Calculated properties

Q: What does Boltzmann equation in r²SCAN+rVV10, with Sc's mass set to 167.3 give for orthorhombic Sc$_2$SeS$_2$ (space group Immm) (temperature: 300, grain: 20, mass of: Sc, mass: 167.3)?
A: The mean lattice thermal conductivity at 300 K by the Boltzmann equation in r2SCAN, with one element's mass changed is 6.38 W/(m K), the lattice thermal conductivity in its best direction at 300 K by the Boltzmann equation in r2SCAN, with one element's mass changed is 7.52 W/(m K), the lattice thermal conductivity in its worst direction at 300 K by the Boltzmann equation in r2SCAN, with one element's mass changed is 4.62 W/(m K), the ratio of the best direction's lattice thermal conductivity to the worst's at 300 K by the Boltzmann equation in r2SCAN, with one element's mass changed is 1.63, the mean lattice thermal conductivity with one isotope of each element at 300 K by the Boltzmann equation in r2SCAN, with one element's mass changed is 6.41 W/(m K) and the mean width of the phonons, as a share of their frequency, at 300 K by the Boltzmann equation in r2SCAN, with one element's mass changed is 1.99 %.